Computed values

Nb<sub>3</sub>Ni (space group Pm-3n) | G0W0@r²SCAN | hot-electron lifetime at 2 eV (G0W0): 5.2 fs | G₀W₀ IMFP for 2 eV electrons: 2.6 nm | G₀W₀ IMFP for 5 eV electrons: 0.5 nm | G0W0 hole lifetime at 2 eV: 4.7 fs | inelastic scattering length of holes at 2 eV in the G0W0 approximation: 0.74 nm
GeTa5N4 (space group P-6m2) | G0W0@r²SCAN | hot-electron lifetime at 2 eV (G0W0): 10.6 fs | G₀W₀ IMFP for 2 eV electrons: 5.1 nm | G₀W₀ IMFP for 5 eV electrons: 0.9 nm | G0W0 hole lifetime at 2 eV: 11.0 fs | inelastic scattering length of holes at 2 eV in the G0W0 approximation: 3.0 nm